Computed values

Ti5NbCuGe (space group Pmm2) | DFT-r2SCAN | unit-cell volume: 126.6 Å³ | number of atoms in the cell: 8
Fr1 P2 Ru2 (space group I4/mmm, tetragonal) | DFT-r2SCAN | conventional cell volume (Z = 2): 236.1 Å³
cubic stannic sulfide (SnS<sub>2</sub>) (space group Fd-3m) | DFT-r2SCAN | volume of the conventional unit cell: 1138 Å³ | number of formula units Z: 16 | volume per atom: 23.71 Å³
palladium (Pd) | GFN1-xTB (tight binding) | unit cell volume (4 atoms): 63.27 Å³
rhombohedral intermetallic AgInSn (space group R3m) | SevenNet-0 (machine-learned potential) (remark: doubtful: it relaxed to a cell whose proportions differ from the given one's by over 8%) | conventional cell volume (hexagonal axes): 219.7 Å³ | number of formula units Z: 3
monoclinic intermetallic La<sub>2</sub>Zn<sub>3</sub>Al (space group Cm) | SG4 | volume of the unit cell (Z = 2): 258.8 Å³
cubic KNaTa<sub>2</sub>O<sub>6</sub> (potassium sodium tantalum oxide) (space group Fm-3m) | DFT-r2SCAN | volume of the conventional unit cell: 499.6 Å³ | number of formula units Z: 4
hexagonal intermetallic MnIr<sub>3</sub> (space group P6<sub>3</sub>/mmc) | PET-OMat-S (machine-learned potential) (remark: not the ground state) | unit-cell volume: 110.3 Å³ | number of atoms in the cell: 8
hexagonal zirconium(III) nitride (ZrN) (space group P6<sub>3</sub>/mmc) | DFT-PBE | unit cell volume (Z = 2): 48.47 Å³ | volume per atom: 12.12 Å³
monoclinic TiV<sub>2</sub>O<sub>4</sub> (titanium vanadium oxide) (space group C2/m) | r2SCAN+U | volume of the conventional unit cell: 148.3 Å³ | number of formula units Z: 2 | volume per atom: 10.59 Å³
Cs3(BH4)(B12H12) (space group P23) | DFT-r2SCAN | unit cell volume: 475.2 Å³ | number of atoms in the cell: 32
AlBAs2 (space group R3m) | DFT (LDA) | conventional cell volume (hexagonal axes): 214.0 Å³ | number of formula units Z: 3